DFT results

CdIr2Sn2 (P-3m1) by r2SCAN (remark: without LO-TO splitting) → highest phonon wavenumber at q = 0 (without LO–TO splitting) 189 1/cm
MoAs2 (C2/m), at p = 5 GPa by PBEsol (remark: without LO-TO splitting) → highest phonon wavenumber at q = 0 (without LO–TO splitting) 327 1/cm